Task: estimate the r2SCAN with spin–orbit coupling result for electrons in the conduction band of anatase HfO2.
Answer: Seebeck coefficient S at T = 900 K and doping concentration 1e+18 cm⁻³ -603 μV K⁻¹, Seebeck coefficient S at T = 900 K and doping concentration 1e+19 cm⁻³ -406 μV K⁻¹, Seebeck coefficient S at T = 900 K and doping concentration 1e+20 cm⁻³ -215 μV K⁻¹ and Seebeck coefficient S at T = 900 K and doping concentration 1e+21 cm⁻³ -69 μV K⁻¹

Q: What does HSE06 with spin–orbit coupling give for electrons in the conduction band of LaY2TaO7 (Cmcm)?
A: The Seebeck coefficient S at T = 900 K and doping concentration 1e+18 cm⁻³ is -738 μV K⁻¹, the Seebeck coefficient S at T = 900 K and doping concentration 1e+19 cm⁻³ is -540 μV K⁻¹, the Seebeck coefficient S at T = 900 K and doping concentration 1e+20 cm⁻³ is -342 μV K⁻¹ and the Seebeck coefficient S at T = 900 K and doping concentration 1e+21 cm⁻³ is -150 μV K⁻¹.

Q: What does HSE06 with spin–orbit coupling give for electrons in Mg2Cd3TeS4 (I-4m2)?
A: The Seebeck coefficient S at T = 900 K and doping concentration 1e+18 cm⁻³ is -431 μV K⁻¹, the Seebeck coefficient S at T = 900 K and doping concentration 1e+19 cm⁻³ is -240 μV K⁻¹ and the Seebeck coefficient S at T = 900 K and doping concentration 1e+20 cm⁻³ is -88 μV K⁻¹.

Q: What does r2SCAN with spin–orbit coupling give for positive charge carriers (holes) in C16H22CdN4O8 (P-1)?
A: The Seebeck coefficient S at T = 900 K and doping concentration 1e+18 cm⁻³ is 729 μV K⁻¹, the Seebeck coefficient S at T = 900 K and doping concentration 1e+19 cm⁻³ is 530 μV K⁻¹, the Seebeck coefficient S at T = 900 K and doping concentration 1e+20 cm⁻³ is 332 μV K⁻¹ and the Seebeck coefficient S at T = 900 K and doping concentration 1e+21 cm⁻³ is 137 μV K⁻¹.

Q: What does r2SCAN with spin–orbit coupling give for electrons in Na3Bi (Fm-3m) (remark: The undoped crystal's own electrons and holes change the coefficient by 10 μV/K or more up to 10¹⁸ per cm³ at 300 K, up to 10¹⁸ at 600 K and up to 10¹⁹ at 900 K, and the second set's often at heavier doping and lower temperature too. Those values hang on the gap, and on giving electrons and holes the same relaxation time. r2SCAN can close a real gap. HSE06 gives these bands no gap)?
A: The Seebeck coefficient S at T = 900 K and doping concentration 1e+18 cm⁻³ is -86 μV K⁻¹, the Seebeck coefficient S at T = 900 K and doping concentration 1e+19 cm⁻³ is -111 μV K⁻¹ and the Seebeck coefficient S at T = 900 K and doping concentration 1e+20 cm⁻³ is -131 μV K⁻¹.

Task: estimate the r2SCAN with spin–orbit coupling result for positive charge carriers (holes) in Ge2Se3S (Cm).
Answer: Seebeck coefficient S at T = 900 K and doping concentration 1e+18 cm⁻³ 769 μV K⁻¹, Seebeck coefficient S at T = 900 K and doping concentration 1e+19 cm⁻³ 577 μV K⁻¹, Seebeck coefficient S at T = 900 K and doping concentration 1e+20 cm⁻³ 380 μV K⁻¹ and Seebeck coefficient S at T = 900 K and doping concentration 1e+21 cm⁻³ 184 μV K⁻¹

Task: estimate the HSE06 with spin–orbit coupling result for electrons in the conduction band of ZnTi(SO4)3 (R3c).
Answer: Seebeck coefficient S at T = 900 K and doping concentration 1e+18 cm⁻³ -806 μV K⁻¹, Seebeck coefficient S at T = 900 K and doping concentration 1e+19 cm⁻³ -608 μV K⁻¹, Seebeck coefficient S at T = 900 K and doping concentration 1e+20 cm⁻³ -409 μV K⁻¹ and Seebeck coefficient S at T = 900 K and doping concentration 1e+21 cm⁻³ -209 μV K⁻¹

Q: What does HSE06 with spin–orbit coupling give for positive charge carriers (holes) in Ca3Si3O8(OH)2 (P-1) (remark: The holes are so heavy that they may hop rather than move in bands, which the calculation assumes)?
A: The Seebeck coefficient S at T = 900 K and doping concentration 1e+18 cm⁻³ is 767 μV K⁻¹, the Seebeck coefficient S at T = 900 K and doping concentration 1e+19 cm⁻³ is 569 μV K⁻¹, the Seebeck coefficient S at T = 900 K and doping concentration 1e+20 cm⁻³ is 370 μV K⁻¹ and the Seebeck coefficient S at T = 900 K and doping concentration 1e+21 cm⁻³ is 175 μV K⁻¹.

Q: What does HSE06 with spin–orbit coupling give for positive charge carriers (holes) in ZrSn2O6 (P-31m)?
A: The Seebeck coefficient S at T = 900 K and doping concentration 1e+18 cm⁻³ is 865 μV K⁻¹, the Seebeck coefficient S at T = 900 K and doping concentration 1e+19 cm⁻³ is 666 μV K⁻¹, the Seebeck coefficient S at T = 900 K and doping concentration 1e+20 cm⁻³ is 468 μV K⁻¹ and the Seebeck coefficient S at T = 900 K and doping concentration 1e+21 cm⁻³ is 272 μV K⁻¹.

Task: estimate the r2SCAN with spin–orbit coupling result for positive charge carriers (holes) in YAsTe (Pnma) (remark: The undoped crystal's own electrons and holes change the coefficient by 10 μV/K or more up to 10²¹ per cm³ at 300 K, up to 10²¹ at 600 K and up to 10²¹ at 900 K, and the second set's often at heavier doping and lower temperature too. Those values, of which some even have their sign reversed, hang on the overlap, and on giving electrons and holes the same relaxation time. r2SCAN can close a real gap. HSE06 gives these bands no gap).
Answer: Seebeck coefficient S at T = 900 K and doping concentration 1e+18 cm⁻³ -39 μV K⁻¹, Seebeck coefficient S at T = 900 K and doping concentration 1e+19 cm⁻³ -39 μV K⁻¹, Seebeck coefficient S at T = 900 K and doping concentration 1e+20 cm⁻³ -36 μV K⁻¹ and Seebeck coefficient S at T = 900 K and doping concentration 1e+21 cm⁻³ -9 μV K⁻¹

Q: What does r2SCAN with spin–orbit coupling give for positive charge carriers (holes) in ZnVAsO6 (P-31c)?
A: The Seebeck coefficient S at T = 900 K and doping concentration 1e+18 cm⁻³ is 832 μV K⁻¹, the Seebeck coefficient S at T = 900 K and doping concentration 1e+19 cm⁻³ is 638 μV K⁻¹, the Seebeck coefficient S at T = 900 K and doping concentration 1e+20 cm⁻³ is 440 μV K⁻¹ and the Seebeck coefficient S at T = 900 K and doping concentration 1e+21 cm⁻³ is 242 μV K⁻¹.

Q: What does r2SCAN with spin–orbit coupling give for positive charge carriers (holes) in Cu3AuS2 (P1) (remark: The undoped crystal's own electrons and holes change the coefficient by 10 μV/K or more up to 10¹⁸ per cm³ at 600 K and up to 10¹⁹ at 900 K, and the second set's often at heavier doping and lower temperature too. Those values, of which some even have their sign reversed, hang on the gap, and on giving electrons and holes the same relaxation time. r2SCAN usually makes a gap too narrow. HSE06 gives these bands a gap of 1.12 eV)?
A: The Seebeck coefficient S at T = 900 K and doping concentration 1e+18 cm⁻³ is -83 μV K⁻¹, the Seebeck coefficient S at T = 900 K and doping concentration 1e+19 cm⁻³ is 243 μV K⁻¹, the Seebeck coefficient S at T = 900 K and doping concentration 1e+20 cm⁻³ is 235 μV K⁻¹ and the Seebeck coefficient S at T = 900 K and doping concentration 1e+21 cm⁻³ is 124 μV K⁻¹.